Computed values

orthorhombic BeCd3Se2Te2 (Pmm2) / r²SCAN+rVV10 / cell volume V: 225.4 Å³ / number of formula units Z: 1 / volume per atom: 28.17 Å³
tetragonal Mn2CrGeN (I4/mcm) / r2SCAN (remark: doubtful) / unit cell volume: 238.3 Å³ / number of atoms in the cell: 20
rhombohedral PdAlSn (R3m) / r2SCAN / unit cell volume (hexagonal axes, 9 atoms): 167.1 Å³
Mg4Zn4SeTe7 (Pmm2) / r²SCAN+D3(BJ)-ATM / cell volume V (16 atoms): 477.4 Å³
α-TiAu / PBEsol / unit cell volume: 65.66 Å³ / number of formula units Z: 2
fcc Ir (Fm-3m) / PET-MAD-S 1.6 (machine-learned potential) / volume of the conventional unit cell: 57.18 Å³ / number of atoms in the cell: 4 / volume per atom: 14.29 Å³
monoclinic Sn4S2SeTe (C2/m) / PBEsol / volume of the conventional unit cell: 414.3 Å³ / number of formula units Z: 2
Ta3Nb2VC6 (C2/m) / PBEsol / unit cell volume (24 atoms): 255.7 Å³
orthorhombic LaYMnRh2 (Pmmn) / r2SCAN / unit cell volume: 213.3 Å³ / number of formula units Z: 2
Pd3S4Cl2 (P-1) / rev-vdW-DF2 / volume of the conventional unit cell: 183.2 Å³ / number of atoms in the cell: 9
hexagonal BaPdP (P-6m2) / PBEsol / volume of the unit cell (3 atoms): 70.58 Å³
orthorhombic Sr3RuCrO7 (Amm2) / PBE+U / volume of the conventional unit cell: 318.7 Å³ / number of formula units Z: 2
orthorhombic ordered Ta0.5Nb0.5B (Amm2) / PET-MAD-S 1.6 (machine-learned potential) / cell volume: 90.78 Å³ / number of atoms in the cell: 8
YScIn4N6 (Cm) / PET-OMAD-S (machine-learned potential) / cell volume (Z = 2): 375.2 Å³ / volume per atom: 15.63 Å³
hexagonal BaHg2Ga3 (P6/mmm) / HSE12s / unit cell volume (6 atoms): 147.7 Å³
rhombohedral NiMn(CO3)2 (R-3) / r²SCAN+U / unit-cell volume (hexagonal axes): 289.8 Å³ / number of formula units Z: 3
wurtzite CdTe (P6_3mc) / optB88-vdW / unit cell volume (4 atoms): 146.3 Å³ / volume per atom: 36.57 Å³
rhombohedral KH (R3m) / PBEsol / cell volume V (hexagonal axes, 12 atoms): 262.3 Å³
eta-Cu2In (P6_3/mmc) / PET-MAD-S 1.6 (machine-learned potential) / cell volume (6 atoms): 89.38 Å³ / volume per atom: 14.90 Å³
trigonal Cd8S7Se (P3m1) / AM05 / cell volume V: 412.3 Å³ / number of formula units Z: 1
rhombohedral Sc4PtAu2Zn (R-3m) / PET-OMat-S (machine-learned potential) / cell volume (hexagonal axes, 24 atoms): 459.7 Å³ / volume per atom: 19.15 Å³
monoclinic Li2AgTaO4 (P2/c) / r2SCAN / conventional cell volume: 172.8 Å³ / number of formula units Z: 2 / volume per atom: 10.80 Å³
tetragonal Pa2PbC (P4/nmm) / r2SCAN / conventional cell volume: 180.5 Å³ / number of atoms in the cell: 8
Pt6Al7InSi (P1) / r2SCAN / conventional cell volume: 244.3 Å³ / number of formula units Z: 1
orthorhombic ordered Hg0.5Zn0.5Se (Pmn2_1) / HSE06 / cell volume V: 208.4 Å³ / number of atoms in the cell: 8
Sc2Ta3TiFe6 (I4mm) / r2SCAN / unit cell volume: 341.7 Å³ / number of formula units Z: 2
tetragonal MgSnS2 (P4/mmm) / MACE-MPA-0 (machine-learned potential) / cell volume V (Z = 1): 87.41 Å³ / volume per atom: 21.85 Å³
LaAgCoGe2 (I-4m2) / PET-OMat-S (machine-learned potential) / volume of the conventional unit cell: 194.4 Å³ / number of formula units Z: 2
spinel MgRh2O4 / LDA / cell volume V (Z = 8): 605.2 Å³
HgMg3Te4 (Amm2) / PBEsol / conventional cell volume: 538.1 Å³ / number of atoms in the cell: 16 / volume per atom: 33.63 Å³
monoclinic Mg2TaN3 (C2/m) / PET-OMAD-S (machine-learned potential) / volume of the unit cell (Z = 4): 248.2 Å³
Nb3WS6 (R3) / PBEsol / conventional cell volume (hexagonal axes, Z = 3): 516.3 Å³